{"formula": "BaYCuTe3", "sg": "Cmcm", "xc": "r²SCAN+rVV10, harmonic", "ratio of upper to lower edge energy of the lowest-energy phonon gap with the r2SCAN meta-GGA (taken as 1 if gapless)": 1, "r2SCAN ZPE [meV per atom]": 19.1, "r2SCAN vibrational entropy at 298 K [J/(mol K)]": 270.0}
{"formula": "ZnBeO₂", "sg": "Pna2₁", "xc": "r²SCAN, harmonic", "ratio of upper to lower edge energy of the lowest-energy phonon gap with the r2SCAN meta-GGA (taken as 1 if gapless)": 1.42, "r2SCAN ZPE [meV per atom]": 86.2, "r2SCAN vibrational entropy at 298 K [J/(mol K)]": 56.4}
{"formula": "KInTe2", "sg": "I4/mcm", "xc": "r²SCAN+rVV10, harmonic", "ratio of upper to lower edge energy of the lowest-energy phonon gap with the r2SCAN meta-GGA (taken as 1 if gapless)": 1, "r2SCAN ZPE [meV per atom]": 18.6, "r2SCAN vibrational entropy at 298 K [J/(mol K)]": 185.6}
{"formula": "NbNiB2", "sg": "Pnma", "xc": "r²SCAN, harmonic", "ratio of upper to lower edge energy of the lowest-energy phonon gap with the r2SCAN meta-GGA (taken as 1 if gapless)": 1.34, "r2SCAN ZPE [meV per atom]": 75.1, "r2SCAN vibrational entropy at 298 K [J/(mol K)]": 64.0}
{"formula": "Bi3SbSe6", "sg": "P21/m", "xc": "r²SCAN+rVV10, harmonic", "ratio of upper to lower edge energy of the lowest-energy phonon gap with the r2SCAN meta-GGA (taken as 1 if gapless)": 1.03, "r2SCAN ZPE [meV per atom]": 19.6, "r2SCAN vibrational entropy at 298 K [J/(mol K)]": 458}
{"formula": "Zr₅Ga₂C₃", "sg": "R3̄m", "case": "element: Ga", "xc": "r²SCAN, harmonic", "ratio of upper to lower edge energy of the lowest-energy phonon gap with the r2SCAN meta-GGA (taken as 1 if gapless)": 1.64, "r2SCAN ZPE [meV per atom]": 53.2, "r2SCAN vibrational entropy at 298 K [J/(mol K)]": 250, "average vibrational frequency of Ga (r2SCAN) [cm⁻¹]": 113, "mean force constant of Ga (r2SCAN) [N/m]": 68, "r2SCAN rms vibrational amplitude of Ga per Cartesian direction at 0 K [Å]": 0.0534}
{"formula": "monazite-type CaSO₄", "xc": "r²SCAN+rVV10, harmonic", "ratio of upper to lower edge energy of the lowest-energy phonon gap with the r2SCAN meta-GGA (taken as 1 if gapless)": 1.11, "r2SCAN ZPE [meV per atom]": 90.3, "phonon entropy at 298 K from r²SCAN with van der Waals corrections [J/(mol K)]": 114.0, "experimental value": "CaSO4 (insoluble anhydrite, Cmcm): standard entropy 106.7 J/(mol K) (298.15 K)"}
{"formula": "MoSi2-type Ti₂Zn", "xc": "r²SCAN, harmonic", "ratio of upper to lower edge energy of the lowest-energy phonon gap with the r2SCAN meta-GGA (taken as 1 if gapless)": 1, "r2SCAN ZPE [meV per atom]": 34.8, "r2SCAN vibrational entropy at 298 K [J/(mol K)]": 91.2}
{"formula": "wurtz-stannite Cu₂MgSiS₄", "xc": "r²SCAN, harmonic", "ratio of upper to lower edge energy of the lowest-energy phonon gap with the r2SCAN meta-GGA (taken as 1 if gapless)": 1.04, "r2SCAN ZPE [meV per atom]": 45.7, "r2SCAN vibrational entropy at 298 K [J/(mol K)]": 217.6}
{"formula": "Ti3Ga2N", "sg": "P4132", "xc": "r²SCAN, harmonic", "ratio of upper to lower edge energy of the lowest-energy phonon gap with the r2SCAN meta-GGA (taken as 1 if gapless)": 1.4, "r2SCAN ZPE [meV per atom]": 49.1, "r2SCAN vibrational entropy at 298 K [J/(mol K)]": 140.4}
{"formula": "ordered ZnTe₀.₂₅Se₀.₇₅", "sg": "R3m", "xc": "r²SCAN, harmonic", "ratio of upper to lower edge energy of the lowest-energy phonon gap with the r2SCAN meta-GGA (taken as 1 if gapless)": 1, "r2SCAN ZPE [meV per atom]": 27.0, "r2SCAN vibrational entropy at 298 K [J/(mol K)]": 75.2}
{"formula": "Li13Cr3Mn2Si10HF10", "sg": "P4mm", "xc": "r²SCAN, harmonic", "ratio of upper to lower edge energy of the lowest-energy phonon gap with the r2SCAN meta-GGA (taken as 1 if gapless)": 1.01, "r2SCAN ZPE [meV per atom]": 60.8, "r2SCAN vibrational entropy at 298 K [J/(mol K)]": 722, "CV per unit volume at 298 K (r²SCAN, harmonic) [MJ/(m³·K)]": 3.36}
{"formula": "HfCu₆Si₂", "sg": "P4/mmm", "xc": "r²SCAN, harmonic", "ratio of upper to lower edge energy of the lowest-energy phonon gap with the r2SCAN meta-GGA (taken as 1 if gapless)": 1.24, "r2SCAN ZPE [meV per atom]": 36.9, "r2SCAN vibrational entropy at 298 K [J/(mol K)]": 274.5}
{"formula": "Ca2AlSbO6", "sg": "P21/c", "xc": "r²SCAN, harmonic", "ratio of upper to lower edge energy of the lowest-energy phonon gap with the r2SCAN meta-GGA (taken as 1 if gapless)": 1.07, "r2SCAN ZPE [meV per atom]": 70.2, "r2SCAN vibrational entropy at 298 K [J/(mol K)]": 170, "CV per unit volume at 298 K (r²SCAN, harmonic) [MJ/(m³·K)]": 2.82}
{"formula": "Rb₃(CO₃)F", "sg": "R3̄c", "xc": "r²SCAN+rVV10, harmonic", "ratio of upper to lower edge energy of the lowest-energy phonon gap with the r2SCAN meta-GGA (taken as 1 if gapless)": 1.1, "r2SCAN ZPE [meV per atom]": 64.6, "r2SCAN vibrational entropy at 298 K [J/(mol K)]": 252.8}
{"formula": "Hf2AlC MAX phase", "sg": "P63/mmc", "case": "element: Al", "xc": "r²SCAN, harmonic", "ratio of upper to lower edge energy of the lowest-energy phonon gap with the r2SCAN meta-GGA (taken as 1 if gapless)": 1.53, "r2SCAN ZPE [meV per atom]": 50.6, "r2SCAN vibrational entropy at 298 K [J/(mol K)]": 105.2, "average vibrational frequency of Al (r2SCAN) [cm⁻¹]": 207, "mean force constant of Al (r2SCAN) [N/m]": 78, "r2SCAN rms vibrational amplitude of Al per Cartesian direction at 0 K [Å]": 0.0594}
{"formula": "Ti₆ON₂", "sg": "P3̄1m", "xc": "r²SCAN, harmonic", "ratio of upper to lower edge energy of the lowest-energy phonon gap with the r2SCAN meta-GGA (taken as 1 if gapless)": 1.14, "r2SCAN ZPE [meV per atom]": 62.0, "r2SCAN vibrational entropy at 298 K [J/(mol K)]": 165.6, "CV per unit volume at 298 K (r²SCAN, harmonic) [MJ/(m³·K)]": 2.714}
{"formula": "CaB₂O₄", "sg": "P2₁/c", "xc": "r²SCAN, harmonic", "ratio of upper to lower edge energy of the lowest-energy phonon gap with the r2SCAN meta-GGA (taken as 1 if gapless)": 1, "r2SCAN ZPE [meV per atom]": 110.0, "r2SCAN vibrational entropy at 298 K [J/(mol K)]": 76.3, "experimental value": "CaB2O4 (orthorhombic): standard entropy 105 J/(mol K) (298 K)"}
{"formula": "TiNi₈Ga₃", "sg": "Immm", "xc": "r²SCAN, harmonic", "ratio of upper to lower edge energy of the lowest-energy phonon gap with the r2SCAN meta-GGA (taken as 1 if gapless)": 1, "r2SCAN ZPE [meV per atom]": 35.8, "r2SCAN vibrational entropy at 298 K [J/(mol K)]": 348, "CV per unit volume at 298 K (r²SCAN, harmonic) [MJ/(m³·K)]": 3.34}
{"formula": "Sr₂Sc₇Hf₂In₃C₃O₂", "sg": "P4mm", "xc": "r²SCAN, harmonic", "ratio of upper to lower edge energy of the lowest-energy phonon gap with the r2SCAN meta-GGA (taken as 1 if gapless)": 1.05, "r2SCAN ZPE [meV per atom]": 44.2, "r2SCAN vibrational entropy at 298 K [J/(mol K)]": 528}
{"formula": "AlF₃", "sg": "P6₃22", "xc": "r²SCAN, harmonic", "ratio of upper to lower edge energy of the lowest-energy phonon gap with the r2SCAN meta-GGA (taken as 1 if gapless)": 1, "r2SCAN ZPE [meV per atom]": 73.4, "r2SCAN vibrational entropy at 298 K [J/(mol K)]": 60.4, "experimental value": "AlF3 (hexagonal, R-3c): standard entropy 66.4 J/(mol K) (298 K)"}
{"formula": "Ag", "sg": "Pnnm", "xc": "r²SCAN, harmonic", "ratio of upper to lower edge energy of the lowest-energy phonon gap with the r2SCAN meta-GGA (taken as 1 if gapless)": 1.04, "r2SCAN ZPE [meV per atom]": 19.4, "r2SCAN vibrational entropy at 298 K [J/(mol K)]": 44.5, "experimental value": "Ag (fcc, Fm-3m): standard entropy 42.6 J/(mol K) (298 K)"}
{"formula": "BaSnAs₂", "sg": "I4/mcm", "xc": "r²SCAN, harmonic", "ratio of upper to lower edge energy of the lowest-energy phonon gap with the r2SCAN meta-GGA (taken as 1 if gapless)": 1.1, "r2SCAN ZPE [meV per atom]": 22.6, "r2SCAN vibrational entropy at 298 K [J/(mol K)]": 166.4}
{"formula": "AlAs", "sg": "Pbam", "xc": "r²SCAN+rVV10, harmonic", "ratio of upper to lower edge energy of the lowest-energy phonon gap with the r2SCAN meta-GGA (taken as 1 if gapless)": 1.28, "r2SCAN ZPE [meV per atom]": 44.3, "r2SCAN vibrational entropy at 298 K [J/(mol K)]": 54.4, "experimental value": "AlAs (cubic, F-43m): standard entropy 60.2 J/(mol K) (298 K)"}